First-principles data

| Compound | Symmetry | Case | Theory | Remark | Result | experiment |
|---|---|---|---|---|---|---|
| amorphous Sn45Si29Ga26 oxide | - | - | r2SCAN+rVV10 | a learned potential made the glass | average Born effective charge of Ga 2.95 e; average Born effective charge of O -1.87 e; average Born effective charge of Si 3.34 e; average Born effective charge of Sn 3.89 e | - |
| CaHAsO4 | P2/c | - | r2SCAN with spin–orbit coupling | - | valence-band spin splitting 0.00 meV; linear-in-k valence-band spin-splitting parameter 0.00 eV Å; conduction-band spin splitting 0.00 meV; CB spin-splitting coefficient α 0.00 eV Å | - |
| C₂H₆N₂O | P2₁/c, monoclinic | - | DFT-HSE06 | - | theoretical E_g (direct) 6.76 eV; theoretical band gap in the presence of spin-orbit coupling 6.65 eV | - |
| SrLaGaS4 | P21/m | (001) surface, ending in Sr over S, from the bulk band edges | r2SCAN+rVV10 | - | surface ionization potential (IP) 3.78 eV | - |
| Na₃BiO₄ (sodium bismuth oxide) | P2/c, monoclinic | - | DFT-r2SCAN | - | net magnetic moment μ 0.00 μB/atom | - |
| Sc2CoPt3Ag2 | Fmmm | - | DFT-PBEsol | - | formation enthalpy -0.62 eV atom⁻¹ | - |
| Mg-Ag-In compound MgAgIn | I4mm, tetragonal | - | DFT-r2SCAN | - | ratio of absorption cross-section to particle volume for a small sphere suspended in water at wavelengths of 400 to 700 nm 8.1 μm²/μm³; ratio of absorption cross-section to particle volume for a small sphere suspended in water at wavelengths of 700 to 1350 nm 2.5 μm²/μm³ | - |
| Mg-Ti-Ni compound Mg₃TiNi₂ | Fd3̄m, cubic | - | DFT-r2SCAN | - | total e–ph coupling constant 0.19; share of the total EPC constant due to the three lowest-frequency phonon branches 7 %; critical temperature for superconductivity 0.00 K; T_c^aniso 0.00 K; renormalized Sommerfeld coefficient γ_0(1 + λ_ep) 7.5 mJ/(K² mol of formula units); total DOS at the Fermi level (both spins) 0.44 per eV per atom | - |
| PbSb2O6-type SrSb₂O₆ | - | - | DFT-r2SCAN | without LO-TO splitting | ω_max(Γ) 665 cm^-1 | - |
| Sc-Ti-Pd compound ScTiPd₃ | I4mm, tetragonal | - | G0W0 from r2SCAN | - | inelastic lifetime τ of 2 eV electrons in the G0W0 approximation 3.3 fs; inelastic mean free path (IMFP) of 2 eV electrons from G₀W₀ 0.6 nm; inelastic mean free path (IMFP) of 5 eV electrons from G₀W₀ 0.6 nm; τ_h at 2 eV (G₀W₀) 9.1 fs; G0W0 hole inelastic mean free path at 2 eV 1.9 nm | - |
| ScGeSbO6 | P42nm | interstitial H, in the growth that favours it most | r2SCAN with HSE06 band edges | further charges may be stable | energy of defect formation with the Fermi level at the gap centre 0.04 eV | - |
| CaAu3Sb2 | Immm | - | DFT-r2SCAN | - | ρ × λ (worst axis) 41.6 ×10⁻¹⁶ Ω m² | - |
| Cu₂TaF₈ (copper tantalum fluoride) | P3̄m1, trigonal | - | r2SCAN+U | - | size of the spin moment per copper atom with spin-orbit interaction included 0.41 Bohr magnetons; net spin moment with SOC 0.99 μB per formula unit | - |
| MgHg₄S₅ (magnesium mercury sulfide) | P6₃mc, hexagonal | - | DFT-r2SCAN | doubtful: two programs disagree under PBEsol | formation enthalpy -0.48 eV atom⁻¹ | - |
| Mg-Ti-Zn compound Mg₃TiZn₈ | P3m1, trigonal | - | DFT-r2SCAN | - | modulus of rigidity (G) 50.9 GPa; elastic modulus (E) 127 GPa; Poisson's ratio ν 0.25; crystal density 5.67 g/cc; bulk modulus 83.1 GPa; universal elastic anisotropy (A_U) 0.06 | - |
| Pd₅Te₂ (palladium telluride) | C2/c, monoclinic | - | DFT-r2SCAN | - | formation enthalpy -0.23 eV atom⁻¹ | - |
| Cd4ZnS5 | R3m | at 300 K | DFT-r2SCAN | - | cubic force at classical thermal amplitudes (% of harmonic) 23; 100 × τ_4ph⁻¹/τ_total⁻¹ for heat-carrying modes 28; percentage contribution of tunneling to thermal conductivity 2 | - |
| hcp Lu | - | - | SCAN | - | a 3.457 Å; unit cell dimension c 5.448 Å | a = 3.503, c = 5.551 Å (α, hcp) |
| TaSi₂ (101̄0) [P6₄22]/V₂O₅ (001) [P2₁/m] | - | - | r2SCAN+rVV10 | - | shortest interatomic distance across the interface 1.66 Å; interfacial dipole shift -3.45 eV | - |
| alpha-GaGeTe(0001) surface | - | Te termination above Ga | r2SCAN+rVV10 | - | cleavage energy 16.3 meV/Å^2; scalar surface stress ½ Tr f (positive if tensile) 0.0 N/m | - |
| GaN channel with an amorphous Ti₀.₆Zn₀.₄O₁.₃₇N₀.₁₅ dielectric | - | - | r2SCAN with hybrid band edges | a learned potential made the glass; this method failed a lab check: barrier for electrons | conduction band offset (barrier for electrons) 0.784 eV | - |
| CdZn7Se8 | F-43m | Se 3d5/2 core level | DFT-HSE06 | - | binding energy relative to the valence band maximum 52.51 eV | - |
| Li₂DyYS₄ (lithium dysprosium yttrium sulfide) | P2/m, monoclinic | - | DFT-r2SCAN | 4f levels left out | energy above the convex hull 0.0 meV per atom; crystal density 4.01 g/cc | - |
| Li₃MnAl₃O₈ (lithium manganese aluminum oxide) | R3̄m, rhombohedral | - | r2SCAN+U | - | largest atomic magnetic moment 2.61 Bohr magnetons; magnetization 0.00 T; energy change from FM to the most stable non-FM ordering -2.5 meV per magnetic atom | - |
| Cl | Cmce, orthorhombic | at 1.5 GPa | GW (G0W0 from HSE06) | - | theoretical bandgap energy 6.34 eV | - |
| Zr(C₂O₄)(OH)₂ | C2/c, monoclinic | - | DFT-r2SCAN | - | single-crystal elastic constant C44 21.4 GPa; single-crystal elastic constant C55 61.3 GPa; single-crystal elastic constant C66 31.5 GPa; single-crystal elastic constant C15 57.0 GPa; single-crystal elastic constant C25 15.9 GPa; single-crystal elastic constant C35 3.2 GPa | - |
| Ag2ZnGa3 | C2/m | - | DFT-r2SCAN | - | single-crystal elastic constant C44 26.1 GPa; single-crystal elastic constant C55 26.6 GPa; single-crystal elastic constant C66 8.3 GPa; single-crystal elastic constant C15 9.1 GPa; single-crystal elastic constant C25 -8.6 GPa; single-crystal elastic constant C35 1.7 GPa | - |
| AgCuHgGeSe4 | I-4 | - | r2SCAN with spin–orbit coupling | The undoped crystal's own electrons and holes change the coefficient by 10 μV/K or more up to 10¹⁹ per cm³ at 300 K, up to 10²⁰ at 600 K and up to 10²⁰ at 900 K, and the second set's often at heavier doping and lower temperature too. Those values, of which some even have their sign reversed, hang on the gap, and on giving electrons and holes the same relaxation time. r2SCAN can close a real gap | σ/τ (undoped, 300 K) 0.68 ×10¹⁸ per Ω m s; σ/τ (undoped, 600 K) 2.0 ×10¹⁸ per Ω m s; σ/τ (undoped, 900 K) 4.1 ×10¹⁸ per Ω m s | - |
| Sr₂HfPbO₆ (strontium hafnium lead oxide) | P2₁/c, monoclinic | (010) facet, t_film = 8.8 Å | HISS | - | surface ionization potential (IP) 7.56 eV | - |
| Nb3Br8 | P-3m1 | - | r2SCAN+rVV10 | - | energy above the convex hull 0.0 meV per atom; cohesive energy E_c 4.05 eV atom⁻¹; crystal density 5.37 g/cc | Nb3Br8 (β, R-3m): density 5.404 g/cm³ (X-ray density) |
| C₄H₆CuO₆ | P2₁/c, monoclinic | - | r2SCAN+rVV10 | - | magnetization 0.078 T | - |
| Zr₄ZnAlC₂ (zirconium zinc aluminum carbide) | P6̄m2, hexagonal | - | DFT-r2SCAN | - | mean imaginary part of the interband dielectric function from 800 to 2500 nm 27 | - |